DFT results

According to DFT (PBEsol), Rb2Ag2SnSe4 (space group C222) has a volume of the conventional unit cell (18 atoms) of 538.3 Å³.
According to PET-OMAD-S (machine-learned potential), Pt3Ag (space group I4/mmm) has a volume of the conventional unit cell (8 atoms) of 122.5 Å³.
According to DFT (PBEsol), baddeleyite-type TiO2 (space group P2_1/c) has a volume of the conventional unit cell (Z = 4) of 114.5 Å³.
According to optPBE-vdW, CoIn (space group Pm-3m) has a volume of the conventional unit cell (2 atoms) of 30.89 Å³.
According to DFT (PBE), Pb2V2O5(SeO3)2 (space group P-1) has a volume of the conventional unit cell of 505.9 Å³ and a number of formula units Z of 2.
According to r2SCAN meta-GGA, Na2Li2HfO4 (space group C2/m) has a volume of the conventional unit cell (18 atoms) of 212.3 Å³.
According to r²SCAN0, Ba7Ca8CdO16 (space group Pmn21) has a volume of the conventional unit cell of 1100 Å³ and a number of formula units Z of 2.
At the HSE06 hybrid DFT level, NaBaLaBr6 (space group P3) shows a volume of the conventional unit cell of 278.1 Å³ and a number of atoms in the cell of 9.
According to BEEF-vdW, full-Heusler Ru2HfSn has a volume of the conventional unit cell (Z = 4) of 269.4 Å³ and a volume per atom of 16.84 Å³.
According to r²SCAN+rVV10, BaCd2I6 (space group Cmmm) has a volume of the conventional unit cell of 792.7 Å³ and a number of formula units Z of 2.
According to r²SCAN+rVV10, MoSeTe (space group Imm2) has a volume of the conventional unit cell of 557.8 Å³, a number of formula units Z of 8 and a volume per atom of 23.24 Å³.
At the EAM (force field) level, Ti3Fe (space group Pm-3n) shows a volume of the conventional unit cell of 130.3 Å³ and a number of formula units Z of 2.
According to r²SCAN+rVV10, Mn2MoCl7 (space group P1) has a volume of the conventional unit cell of 462.6 Å³ and a number of atoms in the cell of 20.
At the MS-PBEl level, Pd5Pt (space group P-62m) shows a volume of the conventional unit cell of 88.80 Å³ and a number of formula units Z of 1.
According to r2SCAN meta-GGA, MgInGa4 (space group Immm) has a volume of the conventional unit cell (Z = 2) of 243.2 Å³ and a volume per atom of 20.27 Å³.
At the r²SCAN+rVV10 level, Te2S (space group Fdd2) shows a volume of the conventional unit cell of 832.3 Å³ and a number of atoms in the cell of 24.